Calculated properties

r²SCAN gives the (111) surface of CdO (Fm-3m) (ending in half a plane of O over Cd) a surface energy of 1.51 J/m². In experiments on CdO (Fm-3m), the mean surface energy is 0.5 J/m² (rough surface enthalpy from heat of dissolution of powder, heat of solution calorimetry).
r²SCAN gives the (105) surface of V2Tc2Si (I4/mmm) a surface energy of 2.78 J/m².
PBEsol gives the (100) facet of AgLaOSe (#129) (d_slab = 4.1 Å) a surface energy of 0.75 J/m².
r²SCAN predicts that the (10-11) surface of Co4Sn6Te3S3 (R-3) (no spin) has a surface energy of 0.69 J/m².
r²SCAN gives the (0001) surface of CaNi3 (R-3m) (ending in half a plane of Ni over Ca) a surface energy of 1.22 J/m².
r²SCAN predicts that the (10-11) facet of AgRh3Mg4 (#166) has a surface energy of 1.66 J/m².
r²SCAN gives the (123) surface of La8Ge5Se (I-4) a surface energy of 0.94 J/m².
r²SCAN predicts that the (001) facet of AlVF5 (#71) (d_slab = 11.3 Å) has a surface energy of 1.07 J/m².
r²SCAN predicts that the (231) facet of Al4MnN5 (#82) has a surface energy of 2.43 J/m².
r²SCAN predicts that the (121) surface of Y2ReO5 (I4/m) has a surface energy of 1.08 J/m².
r2SCAN+rVV10 predicts that the (11-20) facet of NiRu2Mo3 (#187) (d_slab = 6.8 Å) has a surface energy of 3.03 J/m².
r2SCAN+rVV10 gives the (001) surface of ZrTe3 (P21/m) (ending in 2 Te over Zr) a surface energy of 0.20 J/m².
r²SCAN gives the (10-11) facet of Sn3Ba9N2 (#164) (terminated by half a layer of Ba6N2 over Ba) a surface energy of 0.48 J/m².
r²SCAN gives the (71-2) facet of In2HgCu2S5 (#8) a surface energy of 0.47 J/m².
r²SCAN predicts that the (2-1-11) facet of Cr7Zn2SbSe2S6 (#162) has a surface energy of 0.56 J/m².
HSE06 gives the (11-20) facet of CrKO2 (#194) (d_slab = 4.6 Å) (remark: not the ground state) a surface energy of 1.24 J/m².